Sr3Co2O4Cl2 in I4/mmm was studied in r2SCAN, where its volume per atom equals 15.9 Å³ per atom.
tetragonal Ti₂Mn₄Al₃ in No. 139 was studied in r2SCAN, where its volume per atom equals 14.7 Å³ per atom.
triclinic BaSe₃S₄ in No. 2 was studied in r²SCAN+rVV10, where its volume per atom equals 27.0 Å³ per atom.
Within r2SCAN, tetragonal Sr₂CaAl in No. 123 is found to have a volume per atom of 39.9 Å³ per atom.
Within r2SCAN, tetragonal AgCuCdSiS₄ in No. 82 is found to have a volume per atom of 20.6 Å³ per atom.
CaNi2Si2N in I4/mmm was studied in r2SCAN, where its volume per atom equals 13.6 Å³ per atom.
Within PBEsol, cubic VTlF₃ in No. 221 is found to have a volume per atom of 14.2 Å³ per atom.
TlGdMo2O8 in P-3m1 was studied in r2SCAN, where its volume per atom equals 19.8 Å³ per atom.
Within HSE06, rhombohedral Ca₄Ag₂AuBi in No. 166 is found to have a volume per atom of 26.8 Å³ per atom.
Within PBEsol, trigonal Ag₂Cu₄Pt₃Sn₃ in No. 156 is found to have a volume per atom of 15.9 Å³ per atom.
orthorhombic Ni₃VO₅ in No. 29 was studied in r²SCAN+U, where its volume per atom equals 9.9 Å³ per atom.
Within r2SCAN, Ba16Re6O37 in C2/m is found to have a volume per atom of 16.1 Å³ per atom.
Within r²SCAN+rVV10, tetragonal MgZrCoRh in No. 111 is found to have a volume per atom of 15.3 Å³ per atom.
Within r2SCAN, tetragonal CaMgSn₂ in No. 123 is found to have a volume per atom of 25.3 Å³ per atom.
monoclinic Cu₂In₂Hf₃Se₈ in No. 12 was studied in r2SCAN, where its volume per atom equals 24.4 Å³ per atom.
Within HSE06, orthorhombic Bi₂SbTe₄ in No. 74 is found to have a volume per atom of 34.9 Å³ per atom.
Within r2SCAN, MnAl30HfO48 in P1 is found to have a volume per atom of 8.5 Å³ per atom.
Ti3Te2O12 in P321 was studied in r2SCAN, where its volume per atom equals 11.6 Å³ per atom.
monoclinic AuPS₂ in No. 8 was studied in vdW-DF3-opt1, where its volume per atom equals 21.3 Å³ per atom.
orthorhombic Rh₃AuZn₄ in No. 47 was studied in r2SCAN, where its volume per atom equals 13.8 Å³ per atom.
tetragonal SrCuMnGe₂ in No. 119 (uniaxial strain ε = +2% along [001]) was studied in r2SCAN, where its volume per atom equals 19.6 Å³ per atom.
orthorhombic CsMnScS₃ in No. 63 was studied in r²SCAN+rVV10, where its volume per atom equals 25.0 Å³ per atom.
Within r²SCAN+rVV10, C28H40Cl4N2Nb in P1 is found to have a volume per atom of 9.6 Å³ per atom.
Sc4Rh5In in P4/mmm was studied in r2SCAN, where its volume per atom equals 16.5 Å³ per atom.